First-principles data

We ran r2SCAN + spin-orbit coupling on BaKOF (R3m, No. 160) and found that its spin splitting of the valence band is 17 meV, its linear-in-k valence-band spin-splitting parameter is 0.10 eV Å, its magnitude of the conduction-band spin splitting is 0.00 meV and its spin-splitting parameter α of the conduction band is 0.06 eV Å.
We ran DFT (r2SCAN) on MgPt2Cu (I4/mmm) and found that its DOS at the Fermi level (SOC included) is 0.35 per eV per atom and its E_coh (SOC) is 4.50 eV per atom.
When NpLaNa2O6 (P2_1/c, No. 14) is calculated with DFT (r2SCAN), the n(La 5d) per atom summed over filled states is 1.1, the DOS-weighted average of E − E_VBM over occupied La 5d states is -2.33 eV, the n(La 4f) per atom summed over filled states is 0.2, the DOS-weighted average of E − E_VBM over occupied La 4f states is -1.29 eV, the n(Np 6d) per atom summed over filled states is 1.8 and the DOS-weighted average of E − E_VBM over occupied Np 6d states is -3.05 eV.
We ran DFT (r2SCAN) on Ga3Zn2Ba2 (C2/m, No. 12) and found that its volume-normalized absorption cross section of a small nanosphere in water (400–700 nm) is 16 μm²/μm³ and its volume-normalized absorption cross section of a small nanosphere in water (700–1350 nm) is 6.0 μm²/μm³.